formula, space group, theory, result
Cu9In11Se20, I-4, r2SCAN+rVV10, "band centre from the valence band top (filled shells, Se 4p) -4.42 eV"
Rb2MnNp2S6, C2/m, r2SCAN+rVV10, "band centre from the valence band top (filled shells, Np 5f) -0.88 eV; electrons per atom (filled shells, S 3p) 4.7; band centre from the valence band top (filled shells, S 3p) -2.26 eV"
Li2YScTe4, P2/m, r2SCAN+rVV10, "band centre from the valence band top (filled shells, Te 5p) -2.19 eV"
RbCeMgTe3, Cmcm, r2SCAN+rVV10, "band centre from the valence band top (filled shells, Te 5s) -10.59 eV; electrons per atom (filled shells, Te 5p) 4.9; band centre from the valence band top (filled shells, Te 5p) -2.16 eV"
CeBrCl3, C2/m, r2SCAN+rVV10, "band centre from the valence band top (filled shells, Cl 3p) -2.07 eV"
CH6Cl3PZn, P1, r2SCAN+rVV10, "band centre from the valence band top (filled shells, H 1s) -5.13 eV; electrons per atom (filled shells, Cl 3p) 5.7; band centre from the valence band top (filled shells, Cl 3p) -1.33 eV"
TlAuI2Br6, P-1, r2SCAN+rVV10, "band centre from the valence band top (filled shells, I 5p) -1.78 eV; electrons per atom (filled shells, Br 4p) 5.2; band centre from the valence band top (filled shells, Br 4p) -2.09 eV"
KAgScCl5, C2/c, r2SCAN+rVV10, "band centre from the valence band top (filled shells, Cl 3p) -2.38 eV"
BeZnSn2As4, I-42m, DFT (r2SCAN), "band centre from the valence band top (filled shells, As 4s) -10.93 eV; electrons per atom (filled shells, As 4p) 3.8; band centre from the valence band top (filled shells, As 4p) -2.86 eV"
Ba9As4S15, R3m, r2SCAN+rVV10, "band centre from the valence band top (filled shells, S 3p) -1.69 eV"
Ba2InTiS5, Cmc21, r2SCAN+rVV10, "band centre from the valence band top (filled shells, Ti 3d) -2.23 eV; electrons per atom (filled shells, S 3p) 5.0; band centre from the valence band top (filled shells, S 3p) -3.15 eV"
Cs2PoBr2Cl4, I4/mmm, r2SCAN+rVV10, "band centre from the valence band top (filled shells, Cl 3p) -1.77 eV"